First-principles data

Crystal, Symmetry, Functional, Bulk modulus B0 [GPa]
B2BiMnO6, "P-1, No. 2", r²SCAN+U, 147
Ba2Ag2TeSeF2, P4mm, r2SCAN, 49
AsTe, "Fm-3m, No. 225", r²SCAN+rVV10, 71
double perovskite Ca2O6ScTa, -, r2SCAN, 169
calcium copper gold arsenide (Ca2CuAuAs2), "P-6m2, No. 187", r2SCAN, 69
intermetallic LaY3, "Pm-3m, No. 221", PET-OMAD-S (machine-learned potential), 33
intermetallic La2AgAl, "P4/mmm, No. 123", r2SCAN, 52
HfZrVN2, R3m, PBEsol, 229
Ga2GeO5, "P-6, No. 174", r2SCAN, 105
Mg2Ni4Cr3Mo3O24, Amm2, r2SCAN, 77
TiCuNiGa, F-43m, PET-OMat-S (machine-learned potential), 151
GeInS3, "P-31m, No. 162", r²SCAN+rVV10, 35